Calculated properties

Within HSE06, Cs2Cu2ThSe4 (space group C2/m, #12) is found to have a calculated direct band gap of 1.61 eV, a calculated E_g (with SOC) of 1.59 eV and a calculated min. direct gap (incl. SOC) of 1.59 eV.